Computed values

Q: What does LDA give for InGeTe2 (R-3m)?
A: The net magnetic moment is 0.00 μB per formula unit.

Task: estimate the r2SCAN+rVV10 result for chalcopyrite SnCdAs2.
Answer: net magnetic moment 0.00 μB per formula unit

Task: estimate the BLYP result for Ta2Mn3Al (P4/mmm) (remark: another spin order may be lower).
Answer: net magnetic moment 2.05 μB per formula unit

Task: estimate the PBE+U result for MnMgO2 (Cm) (remark: not the ground state).
Answer: net magnetic moment 5.0 μB per formula unit

Task: estimate the GGA-PBE result for Sn3La5 (I4/mcm).
Answer: net magnetic moment 1.05 μB per formula unit

Q: What does AM05 give for delafossite FeCuO2 (R-3m) (remark: doubtful: it relaxed to a cell whose proportions differ from the given one's by over 8%; other calculations of this phase find no net moment)?
A: The net magnetic moment is 1.00 μB per formula unit.

Q: What does r²SCAN give for Hg3SeS2 (C2)?
A: The net magnetic moment is 0.00 μB per formula unit.

Task: estimate the r²SCAN result for AlOsTcNb (F-43m).
Answer: net magnetic moment 0.00 μB per formula unit

Task: estimate the vdW-DF-cx result for MnAl2 (Fm-3m) (remark: another spin order may be lower).
Answer: net magnetic moment 2.68 μB per formula unit

Task: estimate the r²SCAN result for ZrBa3F10 (Cmcm).
Answer: net magnetic moment 0.00 μB per formula unit

Task: estimate the r²SCAN result for MgRhIn (I4mm).
Answer: net magnetic moment 0.34 μB per formula unit

Task: estimate the r²SCAN result for WLi3O3N (I-43m).
Answer: net magnetic moment 0.00 μB per formula unit

Task: estimate the r²SCAN result for PbSiC2 (P3m1).
Answer: net magnetic moment 0.00 μB per formula unit

Task: estimate the r²SCAN result for Ca5Sb2Te2 (Cmce).
Answer: net magnetic moment 0.00 μB per formula unit

Q: What does r²SCAN give for CdCs4As2 (R-3m)?
A: The net magnetic moment is 0.00 μB per formula unit.

Task: estimate the r2SCAN0 result for CdYb2S4 (Fd-3m) (remark: in its own antiferromagnetic order).
Answer: net magnetic moment 0.00 μB per formula unit

Task: estimate the r2SCAN+D3(BJ) result for triclinic V2CuO6.
Answer: net magnetic moment 1.00 μB per formula unit

Q: What does r2SCAN+rVV10 give for CoAu2Te5 (P-1) (remark: the magnetic order is undecided)?
A: The net magnetic moment is 0.46 μB per formula unit.

Q: What does r²SCAN give for GaIn7Ca (Fmm2)?
A: The net magnetic moment is 0.00 μB per formula unit.

Q: What does r²SCAN give for Pu3CuLi4Se8 (C2/m)?
A: The net magnetic moment is 0.00 μB per formula unit.

Task: estimate the r²SCAN result for TlPdBa (Pbcm).
Answer: net magnetic moment 0.00 μB per formula unit

Task: estimate the r2SCAN+rVV10 result for ScThSb (P4/nmm) (remark: the magnetic order is undecided).
Answer: net magnetic moment 0.37 μB per formula unit

Task: estimate the r2SCAN+U result for Fe2Ni2Li3O8 (P-1).
Answer: net magnetic moment 5.00 μB per formula unit

Q: What does r2SCAN+rVV10 give for Lu2YbTe4 (P2/m)?
A: The net magnetic moment is 0.00 μB per formula unit.

Q: What does r2SCAN+U give for RuMnCuO6 (P-31c)?
A: The net magnetic moment is 4.00 μB per formula unit.

Q: What does WC give for MnAgO2 (C2/m) (remark: not the ground state)?
A: The net magnetic moment is 3.97 μB per formula unit.

Q: What does r²SCAN give for Bi2Au6Ca (P3m1)?
A: The net magnetic moment is 0.00 μB per formula unit.

Task: estimate the rVV10+SOC result for TiCo2Al2 (I4/mmm) (remark: another spin order may be lower).
Answer: net magnetic moment 2.57 μB per formula unit

Q: What does r²SCAN give for VS (Pmmn)?
A: The net magnetic moment is 0.00 μB per formula unit.

Q: What does r2SCAN+rVV10 give for PtMnTe2S (P-3m1)?
A: The net magnetic moment is 0.00 μB per formula unit.

Q: What does r²SCAN give for AlMg3BN4 (P2/m)?
A: The net magnetic moment is 0.00 μB per formula unit.

Q: What does r²SCAN give for Cu9Mn3La2As7 (P-6) (remark: the magnetic order is undecided)?
A: The net magnetic moment is 4.87 μB per formula unit.